Computed values

[DFT-r2SCAN] Hf₂ZrN₄ (Fd-3m): volume of the unit cell (56 atoms) = 747.0 Å³
[r2SCAN+rVV10] Cs₂AgCl₃ (Pnma): unit cell volume (24 atoms) = 808.1 Å³, volume per atom = 33.67 Å³
[DFT-HSE06] La2Ga2In2O (I4/mmm): cell volume (14 atoms) = 344.1 Å³
[DFT-r2SCAN] La8Ga2Sb (C2/m): unit cell volume (Z = 2) = 684.4 Å³
[DFT-r2SCAN] K2LiCrH6 (P-3m1): cell volume = 139.6 Å³, number of formula units Z = 1
[MS2] SrO₂ (I4/mmm): volume of the conventional unit cell = 83.76 Å³, number of formula units Z = 2, volume per atom = 13.96 Å³
[DFT-r2SCAN] Ba₂As (Fm-3m): volume of the conventional unit cell (Z = 4) = 483.5 Å³
[DFT-r2SCAN] Sr₁₈Ni₉O₃₅ (Immm): conventional cell volume = 1600 Å³, number of atoms in the cell = 124, volume per atom = 12.90 Å³
[PET-MAD-S 1.6 (machine-learned potential)] Hf2ZrTi2N5 (I4/mmm): unit cell volume (20 atoms) = 221.0 Å³
[DFT-r2SCAN] chalcopyrite MgGeAs₂: unit cell volume (Z = 4) = 394.2 Å³
[MS0] Cs₂TaBr₆ (P-3m1): cell volume V = 326.1 Å³, number of formula units Z = 1
[HSEsol] marshite (CuI): volume of the conventional unit cell (Z = 4) = 215.1 Å³
[DFT-PBE] EuZn₂Ge₂ (P4/nmm): unit-cell volume = 200.4 Å³, number of atoms in the cell = 10
[vdW-DF-cx] Zr₂O (P-3m1): cell volume = 47.72 Å³, number of atoms in the cell = 3, volume per atom = 15.91 Å³
[HSE06+D3] Sc₂Se₂BrCl (Pmm2): unit cell volume = 147.7 Å³, number of formula units Z = 1, volume per atom = 24.61 Å³
[DFT-HSE06] Tl₂Hf(BO₃)₂ (R-3m): cell volume (hexagonal axes) = 510.2 Å³, number of atoms in the cell = 33, volume per atom = 15.46 Å³
[r2SCAN+rVV10] Ba(SH)I (P6₃mc): unit-cell volume (8 atoms) = 265.0 Å³
[DFT-r2SCAN] CaMgNiH₄ (P2₁3): unit cell volume = 300.4 Å³, number of atoms in the cell = 28
[DFT-r2SCAN] Li3PSe4 (Pmn21): volume of the conventional unit cell (Z = 2) = 371.0 Å³
[PET-MAD-S 1.6 (machine-learned potential)] RbAgF₆ (R-3m): volume of the unit cell (hexagonal axes, Z = 3) = 384.6 Å³
[DFT-PBEsol] BaMn₂Si₂ (I4/mmm): volume of the conventional unit cell = 193.5 Å³, number of formula units Z = 2
[DFT-r2SCAN] Cs₃Ag₂CdF₉ (P-3m1): unit cell volume = 263.6 Å³, number of formula units Z = 1
[DFT-r2SCAN] Be₃CdZn₃S₇ (R3m): unit cell volume (hexagonal axes) = 760.2 Å³, number of atoms in the cell = 42
[RPBE] BaMn₂As₂ (I4/mmm): volume of the conventional unit cell (10 atoms) = 235.8 Å³, volume per atom = 23.58 Å³
[SOGGA] LiSrAs (P4/nmm): cell volume V = 135.5 Å³, number of formula units Z = 2
[DFT-r2SCAN] AlGeP (P3m1): volume of the conventional unit cell = 128.2 Å³, number of formula units Z = 2
[PBEsol+U+D4] CaCu₂SiTe₄ (I-42m): volume of the conventional unit cell (Z = 2) = 449.3 Å³
[DFT-r2SCAN] SrH₂ (P6₃/mmc): conventional cell volume (Z = 2) = 83.22 Å³
[DFT-PBEsol] Cu₂C₃S₃ (P-1): volume of the unit cell (Z = 2) = 229.8 Å³
[CHGNet 0.3.0 (machine-learned potential)] LiAsF₆ (R-3): unit cell volume (hexagonal axes) = 305.4 Å³, number of formula units Z = 3
[DFT-HSE06] LiTlBaMgF₆ (F-43m): cell volume V (Z = 4) = 544.4 Å³
[DFT-r2SCAN] ZrTa₂Mo₆ (P-31m): volume of the unit cell = 149.8 Å³, number of atoms in the cell = 9